r2SCAN+rVV10 shifted to the HSE06 gap gives triclinic C14H16NiO2P2Se4 in #2 a RI at 589 nm (vibration direction 30° from a) of 1.91, a RI at 589 nm (27° from the c axis) of 1.94 and a real part of the refractive index at 589 nm with the electric field 56° off the b axis of 2.09.
r2SCAN+rVV10 shifted to the HSE06 gap predicts that hexagonal ordered HfI1.5Br1.5 in #189 has a refractive index perpendicular to the c axis at 589 nm of 2.21 and a c-axis refractive index at 589 nm of 0.66.
r2SCAN shifted to the HSE06 gap gives tetragonal SrCa2AsN in #123 a refractive index perpendicular to the c axis at 589 nm of 3.05 and a c-axis refractive index at 589 nm of 3.11.
r2SCAN+rVV10 shifted to the HSE06 gap predicts that tetragonal RbNdSe4 in #125 has a refractive index perpendicular to the c axis at 589 nm of 3.05 and a c-axis refractive index at 589 nm of 2.37.
r2SCAN+rVV10 shifted to the HSE06 gap predicts that monoclinic Tl3Sr2NpS6 in #12 has a RI at 589 nm (vibration direction 24° from a) of 2.95, a refractive index for 589 nm light polarised parallel to the b-axis of 3.28 and a RI at 589 nm (42° from the c axis) of 3.37.
r2SCAN shifted to the HSE06 gap predicts that orthorhombic Li2YSbS4 in #74 has a refractive index n along [100] at λ = 589 nm of 3.07, a refractive index for 589 nm light polarised parallel to the b-axis of 3.00 and a c-axis refractive index at 589 nm of 2.99.
r2SCAN shifted to the HSE06 gap gives orthorhombic DyAgSe2 in #19 a refractive index n along [100] at λ = 589 nm of 2.95, a refractive index for 589 nm light polarised parallel to the b-axis of 3.04 and a c-axis refractive index at 589 nm of 3.03.
r2SCAN shifted to the HSE06 gap predicts that trigonal Er2CF2 in #164 has a refractive index perpendicular to the c axis at 589 nm of 3.16 and a c-axis refractive index at 589 nm of 2.46.
r2SCAN+rVV10 shifted to the HSE06 gap gives rhombohedral ordered Ba0.5Sr0.5S in #160 a refractive index perpendicular to the c axis at 589 nm of 2.17 and a c-axis refractive index at 589 nm of 2.23.
r2SCAN+rVV10 shifted to the HSE06 gap predicts that kalicinite (KHCO3) has a RI at 589 nm (vibration direction 32° from a) of 1.41, a refractive index for 589 nm light polarised parallel to the b-axis of 1.55 and a RI at 589 nm (17° from the c axis) of 1.63. Experimentally, KHCO3 (P21/c) has a refractive index of 1.482 (monoclinic, at 589 nm).
r2SCAN+U shifted to the HSE06 gap predicts that ZnCoF6 in P-31c has a refractive index perpendicular to the c axis at 589 nm of 1.91 and a c-axis refractive index at 589 nm of 1.95.
r2SCAN shifted to the HSE06 gap gives hexagonal perovskite Ba5Ta4O15 a refractive index perpendicular to the c axis at 589 nm of 2.14 and a c-axis refractive index at 589 nm of 2.05.
r2SCAN+rVV10 shifted to the HSE06 gap gives orthorhombic BaLaAuS3 in #63 a refractive index n along [100] at λ = 589 nm of 2.75, a refractive index for 589 nm light polarised parallel to the b-axis of 2.65 and a c-axis refractive index at 589 nm of 2.71.
r2SCAN+U shifted to the HSE06 gap predicts that orthorhombic La2CoO4 has a refractive index n along [100] at λ = 589 nm of 2.17, a refractive index for 589 nm light polarised parallel to the b-axis of 2.23 and a c-axis refractive index at 589 nm of 2.22.
r2SCAN+rVV10 shifted to the HSE06 gap predicts that triclinic C10H8ClCuN2S in #2 has a real part of the refractive index at 589 nm with the electric field 37° off the b axis of 1.90, a RI at 589 nm (vibration direction 53° from a) of 2.17 and a RI at 589 nm (33° from the c axis) of 2.38.
r2SCAN+U shifted to the HSE06 gap predicts that rhombohedral Mg2MnHfO6 in #146 has a refractive index perpendicular to the c axis at 589 nm of 2.23 and a c-axis refractive index at 589 nm of 2.24.